Calculated properties

1. Ni$_{2}$GeO$_{4}$ (Fd$\bar{3}$m): rigid-ion Morse (force field) conventional cell volume 567.5 Å³, number of formula units Z 8, volume per atom 10.13 Å³
2. YInSc$_{8}$Ga$_{2}$N$_{12}$ (C2/m): DFT-r2SCAN conventional cell volume (Z = 2) 552.6 Å³, volume per atom 11.51 Å³
3. CaSnZnSb$_{2}$ (Cmc2$_{1}$): PET-MAD-S 1.6 (machine-learned potential) (remark: doubtful: it relaxed to a cell whose proportions differ from the given one's by over 8%) conventional cell volume 559.4 Å³, number of atoms in the cell 20
4. SnCu$_{2}$Zn$_{3}$O$_{6}$ (P31m): DFT-PBEsol conventional cell volume (Z = 1) 148.6 Å³
5. cubic perovskite KZnF$_{3}$: DFT-PBEsol conventional cell volume 66.84 Å³, number of formula units Z 1, volume per atom 13.37 Å³
6. In$_{2}$Ga$_{3}$As$_{2}$Bi$_{3}$ (Imm2): DFT-r2SCAN conventional cell volume (Z = 2) 610.3 Å³
7. Sr7Ag2Al12O24 (R3m): DFT-r2SCAN conventional cell volume (hexagonal axes, Z = 3) 2549 Å³, volume per atom 18.88 Å³
8. Pb$_{2}$ZnSnSe$_{4}$ (P2/m): DFT-PBEsol conventional cell volume 201.6 Å³, number of atoms in the cell 8, volume per atom 25.21 Å³
9. GeSi$_{3}$ (P3m1): DFT-PBEsol conventional cell volume 249.0 Å³, number of formula units Z 3
10. ScTiPt$_{4}$Al$_{2}$ (P4/mmm): DFT-PBEsol conventional cell volume (Z = 1) 123.3 Å³, volume per atom 15.41 Å³
11. Hf$_{3}$NbSe$_{7}$Te (P3m1): r2SCAN+rVV10 conventional cell volume (12 atoms) 301.3 Å³
12. CaAl$_{12}$Si$_{4}$O$_{27}$ (P$\bar{3}$): r2SCAN+rVV10 conventional cell volume (44 atoms) 387.6 Å³
13. PbGeP$_{2}$ (I$\bar{4}$2d): DFT-PBEsol conventional cell volume (16 atoms) 366.8 Å³
14. Ba$_{2}$FeWO$_{6}$ (I4/mmm): PBE+U conventional cell volume (Z = 2) 282.4 Å³
15. Nb5Cu (Cmmm): DFT-r2SCAN conventional cell volume 204.1 Å³, number of formula units Z 2
16. IrPdGeSi (Pm): MACE-MPA-0 (machine-learned potential) conventional cell volume (Z = 2) 123.2 Å³, volume per atom 15.41 Å³
17. Ti3Nb (Amm2): rev-vdW-DF2 (remark: doubtful: it relaxed to a cell whose proportions differ from the given one's by over 8%) conventional cell volume (Z = 2) 137.4 Å³
18. PtTe$_{2}$ (P6$_{3}$mc): r2SCAN+D3(BJ) conventional cell volume 157.1 Å³, number of atoms in the cell 6
19. ordered Zn$_{0.8}$Hg$_{0.2}$S$_{0.2}$Te$_{0.8}$ (R3m): HSE12 conventional cell volume (hexagonal axes) 846.1 Å³, number of atoms in the cell 30
20. YNbO$_{4}$ (P2/c): DFT-r2SCAN conventional cell volume 146.6 Å³, number of formula units Z 2
21. hexagonal LaBr3 (P63/m): DFT-PBEsol conventional cell volume 242.1 Å³, number of formula units Z 2, volume per atom 30.26 Å³
22. KHgP$_{3}$O$_{9}$ (P2$_{1}$2$_{1}$2$_{1}$): DFT-r2SCAN conventional cell volume (Z = 4) 786.2 Å³, volume per atom 14.04 Å³
23. Si$_{7}$C (P$\bar{4}$3m): PET-OMAD-S (machine-learned potential) conventional cell volume 137.5 Å³, number of formula units Z 1
24. ZnSnBi$_{2}$ (R3m): HISS+SOC conventional cell volume (hexagonal axes) 412.7 Å³, number of atoms in the cell 12